[r2SCAN] cubic K₂SiF₆ [Fm-3m]: maximum phonon frequency = 807 cm⁻¹, maximum longitudinal phonon frequency at the Gamma point = 807 cm⁻¹, average phonon frequency = 317 cm⁻¹, T_D derived from the average phonon frequency = 608 K, widest phononic band gap = 132 cm⁻¹, E_ZPE = 58.9 meV atom⁻¹
[r2SCAN] MgZn₄S₅ [P3m1]: maximum phonon frequency = 421 cm⁻¹, average phonon frequency = 219 cm⁻¹, T_D derived from the average phonon frequency = 421 K, widest phononic band gap = 9 cm⁻¹, E_ZPE = 40.8 meV atom⁻¹, specific heat at constant volume at 298 K = 0.501 J/g·K
[r2SCAN+U] BaInCr₂O₈ [P-3] (remark: has imaginary modes; may be too low, without LO-TO splitting): maximum phonon frequency = 974 cm⁻¹
[r2SCAN+rVV10] Ca₃TeS₂ [P-3m1]: maximum phonon frequency = 321 cm⁻¹, maximum longitudinal phonon frequency at the Gamma point = 321 cm⁻¹, average phonon frequency = 175 cm⁻¹, T_D derived from the average phonon frequency = 335 K, widest phononic band gap = 0 cm⁻¹, E_ZPE = 32.5 meV atom⁻¹
[r2SCAN] ZnPtIrO₆ [P-31c] (remark: may be too low, without LO-TO splitting): maximum phonon frequency = 677 cm⁻¹
[r2SCAN] BaGe(AsO₄)₂ [C2/m]: maximum phonon frequency = 965 cm⁻¹, maximum longitudinal phonon frequency at the Gamma point = 965 cm⁻¹, average phonon frequency = 405 cm⁻¹, T_D derived from the average phonon frequency = 777 K, widest phononic band gap = 142 cm⁻¹, E_ZPE = 75.3 meV atom⁻¹
[r2SCAN+U] SrFeAlO₄ [I-4]: maximum phonon frequency = 842 cm⁻¹, maximum longitudinal phonon frequency at the Gamma point = 842 cm⁻¹, average phonon frequency = 371 cm⁻¹, T_D derived from the average phonon frequency = 712 K, widest phononic band gap = 110 cm⁻¹, E_ZPE = 69.0 meV atom⁻¹
[r2SCAN] ZrVP [Pnma]: maximum phonon frequency = 406 cm⁻¹, average phonon frequency = 258 cm⁻¹, T_D derived from the average phonon frequency = 495 K, widest phononic band gap = 34 cm⁻¹, E_ZPE = 48.0 meV atom⁻¹, specific heat at constant volume at 298 K = 0.377 J/g·K
[r2SCAN+rVV10] NaTbSe₂ [R-3m]: maximum phonon frequency = 224 cm⁻¹, maximum longitudinal phonon frequency at the Gamma point = 224 cm⁻¹, average phonon frequency = 132 cm⁻¹, T_D derived from the average phonon frequency = 253 K, widest phononic band gap = 0 cm⁻¹, E_ZPE = 24.5 meV atom⁻¹